BEEF-vdW run on CuPb5 [P4/mmm, tetragonal] finished: unit-cell volume (6 atoms) = 177.7 Å³
r²SCAN+D3(BJ) run on rhombohedral BiI3 finished: unit-cell volume (hexagonal axes, 24 atoms) = 1045 Å³
SevenNet-l3i5 (machine-learned potential) run on K2PdF3Br [Amm2, orthorhombic] finished: unit-cell volume (Z = 2) = 301.3 Å³
DFT-PBE run on Hf2S3O [P21, monoclinic] finished: unit-cell volume (12 atoms) = 229.7 Å³
DFT-PBEsol run on Ca3AgGa3Sn2 [P-62m, hexagonal] finished: unit-cell volume (Z = 1) = 205.6 Å³, volume per atom = 22.85 Å³
r²SCAN+rVV10 run on BiNb2S4 [C2/m] finished: unit-cell volume (84 atoms) = 1837 Å³
rVV10 run on C6H4ClNO2 [P-1] finished: unit-cell volume = 302.0 Å³, number of atoms in the cell = 28
r²SCAN+rVV10 run on CdIn4P4Se [I-4] finished: unit-cell volume (Z = 2) = 522.6 Å³
MACE-MPA-0 (machine-learned potential) run on InAlSb2 [Cm, monoclinic] finished: unit-cell volume = 211.1 Å³, number of formula units Z = 2, volume per atom = 26.39 Å³
DFT-r2SCAN run on HfTi3O8 [Pmmm, orthorhombic] finished: unit-cell volume = 131.5 Å³, number of formula units Z = 1
PET-OMAD-S (machine-learned potential) run on CaAg3Au2 [Imm2, orthorhombic] finished: unit-cell volume (Z = 2) = 229.9 Å³, volume per atom = 19.16 Å³
r²SCAN+U run on Sr2VO4 [Pna21, orthorhombic] finished: unit-cell volume = 825.4 Å³, number of atoms in the cell = 56, volume per atom = 14.74 Å³
DFT-PBEsol run on PbSnMg2Se4 [R3m] finished: unit-cell volume (hexagonal axes) = 573.9 Å³, number of formula units Z = 3
DFT-r2SCAN run on ScZr [Cmcm] finished: unit-cell volume (Z = 4) = 190.6 Å³
DFT-PBE run on PtNi5 [Pmmm, orthorhombic] finished: unit-cell volume (Z = 1) = 70.86 Å³, volume per atom = 11.81 Å³
DFT-r2SCAN run on Sr3Ru4Sn13 [Pm-3n, cubic] finished: unit-cell volume = 972.8 Å³, number of formula units Z = 2